First-principles data

| crystal | symmetry | functional | theoretical electronic band gap [eV] |
|---|---|---|---|
| NiZn7 | Fm-3m | SCAN | 0.0 |